First-principles data

Compound	Space group	Theory	Remark	Total spin moment [μB per formula unit]
cesium nickel fluoride CsNiF3	Pm-3m	TASK	not the ground state	2.0
Ag3Cd2RuO6	C2/m	r²SCAN	-	0.00
PbCu15Zn8GaSn7S32	P1	r²SCANh	-	0.00
intermetallic FeCo5Zn2	I4/mmm	BEEF-vdW	another spin order may be lower	9.73